Task: estimate the r²SCAN result for a-Si₀.₄₆₁B₀.₂₅₈C₀.₂₈₁:H (11 at.% H, 2.275 g/cc) (remark: a learned potential made the glass).
Answer: static dielectric constant 13.103

Q: What does r²SCAN give for amorphous zinc aluminum indium tin oxide (Al/(Zn+Al+In+Sn) = 0.26, In/(Zn+Al+In+Sn) = 0.19, Sn/(Zn+Al+In+Sn) = 0.07) (remark: a learned potential made the glass)?
A: The static dielectric constant is 12.129.

Task: estimate the r²SCAN result for a-Te-Se-Ge-Sb (29 at.% Se, 16 at.% Ge and 13 at.% Sb, balance Te) (remark: a learned potential made the glass).
Answer: static dielectric constant 26.505

Task: estimate the r²SCAN result for amorphous Hf94Zr6 oxynitride with 45% N (remark: a learned potential made the glass).
Answer: static dielectric constant 25.205